[r²SCAN] Mg6In3Al (P-3m1): width of hyperbolic range = 0.00 eV, mean interband ε2 from 800 to 2500 nm = 50
[r²SCAN] IrPdZn4 (C2/m): width of hyperbolic range = 0.00 eV, mean interband ε2 from 800 to 2500 nm = 31